Sc3Zr2TiCo6 (space group Cmmm) by PET-OMat-S (machine-learned potential) → lowest q = 0 optical phonon frequency ν_opt (minus sign if imaginary) 102.3 1/cm
arsenopyrite-type iridium pernitride by DFT-HSE06 → lowest q = 0 optical phonon frequency ν_opt (minus sign if imaginary) 183.7 1/cm
BaSrS2O8 (space group R-3), at 15 GPa by PET-MAD-S 1.6+D3(BJ) (machine-learned potential) → lowest q = 0 optical phonon frequency ν_opt (minus sign if imaginary) -80.31 1/cm
CaCuRuGe2 (space group I-4m2) by DFT-PBEsol → lowest q = 0 optical phonon frequency ν_opt (minus sign if imaginary) 120.3 1/cm
NbNi (space group Pmma) by PET-OMat-S (machine-learned potential) → lowest q = 0 optical phonon frequency ν_opt (minus sign if imaginary) -31.34 1/cm
HfPt2In (space group P4/mmm) by DFT-r2SCAN → lowest q = 0 optical phonon frequency ν_opt (minus sign if imaginary) 52.76 1/cm
bismuth oxyselenide (Bi2O2Se) (space group I4/mmm), +3% shear strain between [001] and [110] by AM05 → lowest q = 0 optical phonon frequency ν_opt (minus sign if imaginary) 49.68 1/cm
gallium niobate (GaNbO4) (space group C2/m) by DFT-r2SCAN → lowest q = 0 optical phonon frequency ν_opt (minus sign if imaginary) 110.8 1/cm